With DFT-r2SCAN, we obtain for tetragonal PrCu4Al8 in I4/mmm a critical temperature Tc (Coulomb pseudopotential μ* = 0.10, 4f moments excluded) of 0.00 K and a critical temperature Tc (Coulomb pseudopotential μ* = 0.16, 4f moments excluded) of 0.00 K.